Simulation summary

PBEsol gives Al2B3N5 (Imm2, orthorhombic) ((001) biaxial strain, ε = +1%) a lowest optical phonon frequency at Γ (imaginary shown as negative) of 248.1 1/cm, a lattice thermal conductivity (κxx + κyy + κzz)/3 at room temperature of 91.45 W/m·K and a κl,avg (300 K, no isotope scattering) of 94.56 W/m·K.
HSE06 predicts that MoNb2 (Cmcm, orthorhombic) has a lowest optical phonon frequency at Γ (imaginary shown as negative) of 139.9 1/cm.
r2SCAN predicts that Ge2HfO8Ti (Cmmm, orthorhombic) has a lowest optical phonon frequency at Γ (imaginary shown as negative) of 102.3 1/cm.
LDA predicts that At2Pb (P63mc, hexagonal) has a lowest optical phonon frequency at Γ (imaginary shown as negative) of 14.45 1/cm.
MACE-MPA-0 (machine-learned potential) predicts that Pd6AuAl2 (Fmmm) has a lowest optical phonon frequency at Γ (imaginary shown as negative) of 48.06 1/cm.
r2SCAN predicts that CuInSSe (I212121, orthorhombic) (uniaxial strain ∥ [001]: -1.5%) has a lowest optical phonon frequency at Γ (imaginary shown as negative) of 61.15 1/cm.
r²SCAN+rVV10 predicts that orthorhombic germanium(II) selenide ((001)-plane biaxial strain: -1.5%, cell clamped out of plane) has a lowest optical phonon frequency at Γ (imaginary shown as negative) of 37.47 1/cm.
PET-OMat-S (machine-learned potential) gives Cu3La (R-3m, rhombohedral) a lowest optical phonon frequency at Γ (imaginary shown as negative) of 70.42 1/cm.
PBEsol gives Cs2F6LiRh (P-3m1, trigonal) a lowest optical phonon frequency at Γ (imaginary shown as negative) of 33.07 1/cm, a one-third of the trace of the high-frequency dielectric tensor of 2.546, a n_avg (long-wavelength limit, mean over directions) of 1.596 and a ne − no of 0.023.
HSE06 gives PbSnTe2 (R3m, rhombohedral) (+2.4% [1-100] uniaxial strain, lateral dimensions fixed) a lowest optical phonon frequency at Γ (imaginary shown as negative) of 37.66 1/cm.
r2SCAN predicts that H6In2Ra (R3m, rhombohedral) has a lowest optical phonon frequency at Γ (imaginary shown as negative) of -366.8 1/cm, a one-third of the trace of the high-frequency dielectric tensor of 3.661, a n_avg (long-wavelength limit, mean over directions) of 1.913 and a ne − no of -0.067.
PBEsol gives Ag2CoCu2 (I4/mmm, tetragonal) a lowest optical phonon frequency at Γ (imaginary shown as negative) of 86.86 1/cm.
PBEsol gives Cu2HgSnS4 (I-42m) a lowest optical phonon frequency at Γ (imaginary shown as negative) of 45.14 1/cm, a lattice thermal conductivity (κxx + κyy + κzz)/3 at room temperature of 2.615 W/m·K, a κL perpendicular to c at room temperature of 2.936 W/m·K and a κl,avg (300 K, no isotope scattering) of 2.642 W/m·K.
HSE06+D3(BJ) gives Ga5In3S3Se5 (P3m1, trigonal) ((0001) biaxial strain, ε = +0.75%) a lowest optical phonon frequency at Γ (imaginary shown as negative) of 15.82 1/cm.
r2SCAN predicts that Mg3STe2 (Cc, monoclinic) (at 1.5 GPa) has a lowest optical phonon frequency at Γ (imaginary shown as negative) of 44.26 1/cm, a one-third of the trace of the high-frequency dielectric tensor of 4.722 and a n_avg (long-wavelength limit, mean over directions) of 2.173.
HSE06 gives ordered Cd0.25Zn0.75Se (P-4m2, tetragonal) ((110) biaxial strain, ε = -1.5%) a lowest optical phonon frequency at Γ (imaginary shown as negative) of 46.23 1/cm.
PET-OMat-S (machine-learned potential) gives Cu2GeTe3 (copper germanium telluride) (P31m, trigonal) a lowest optical phonon frequency at Γ (imaginary shown as negative) of 31.27 1/cm.
HSE06 gives AsNNbTa (Pmm2, orthorhombic) a lowest optical phonon frequency at Γ (imaginary shown as negative) of 63.57 1/cm.
PET-OMat-S (machine-learned potential) predicts that CuGa4Pt (P4/mmm, tetragonal) has a lowest optical phonon frequency at Γ (imaginary shown as negative) of 74.68 1/cm.
AM05 predicts that LiO (dilithium peroxide) (P42/mnm, tetragonal) (uniaxial strain ∥ [100]: -1.6%) has a lowest optical phonon frequency at Γ (imaginary shown as negative) of 109.1 1/cm.
PBEsol gives cubic spinel cadmium indium oxide a lowest optical phonon frequency at Γ (imaginary shown as negative) of 82.32 1/cm, a lattice thermal conductivity (κxx + κyy + κzz)/3 at room temperature of 15.21 W/m·K and a κl,avg (300 K, no isotope scattering) of 15.33 W/m·K.
PBEsol predicts that C4Ti4V3Zr (R3m, rhombohedral) has a lowest optical phonon frequency at Γ (imaginary shown as negative) of 185.4 1/cm, a basal-plane ρe-ph at room temperature of 96.75 μΩ-cm, a ρph(300 K) along c of 67.30 μΩ-cm, an electron-phonon interaction constant lambda of 0.536 and an electron mean free path λ (300 K) of 2.056 nm.
PET-MAD-S 1.6 (machine-learned potential) gives Ag3AuTeSe (R3) (+0.8% biaxial strain in the (0001) plane) a lowest optical phonon frequency at Γ (imaginary shown as negative) of 42.05 1/cm.
PBEsol predicts that CaPbCdO2Cl2 (Cm) has a lowest optical phonon frequency at Γ (imaginary shown as negative) of 62.60 1/cm, a one-third of the trace of the high-frequency dielectric tensor of 4.354 and a n_avg (long-wavelength limit, mean over directions) of 2.087.
PBEsol predicts that NiSi2Ti (P4/nmm, tetragonal) has a lowest optical phonon frequency at Γ (imaginary shown as negative) of 155.3 1/cm, a basal-plane ρe-ph at room temperature of 20.93 μΩ-cm, a ρph(300 K) along c of 37.75 μΩ-cm, an electron-phonon interaction constant lambda of 0.259 and an electron mean free path λ (300 K) of 6.045 nm.
r²SCAN+D3(BJ) gives MoVS2Se2 (P3m1) (at 3 GPa) a lowest optical phonon frequency at Γ (imaginary shown as negative) of 37.75 1/cm.
rVV10 gives C10H12Br2CuN4O2 (P-1) a lowest optical phonon frequency at Γ (imaginary shown as negative) of 38.74 1/cm.
r2SCAN gives RbGeH3 (rubidium germyl) (R3m, rhombohedral) a lowest optical phonon frequency at Γ (imaginary shown as negative) of 40.70 1/cm.
PBEsol predicts that Al2BP2As (I-4m2) (+2% uniaxial strain along [100]) has a lowest optical phonon frequency at Γ (imaginary shown as negative) of 93.42 1/cm, a lattice thermal conductivity (κxx + κyy + κzz)/3 at room temperature of 23.65 W/m·K, a κL perpendicular to c at room temperature of 27.88 W/m·K and a κl,avg (300 K, no isotope scattering) of 23.77 W/m·K.
HSE06 predicts that Heusler FeCo2Ge (Fm-3m) has a lowest optical phonon frequency at Γ (imaginary shown as negative) of 206.7 1/cm.
r2SCAN predicts that NbW2 (Cmcm, orthorhombic) ((100) biaxial strain, ε = +1.2%) has a lowest optical phonon frequency at Γ (imaginary shown as negative) of 122.3 1/cm.
HSE06 gives Al2Ga2P3As (P3m1) a lowest optical phonon frequency at Γ (imaginary shown as negative) of 65.46 1/cm.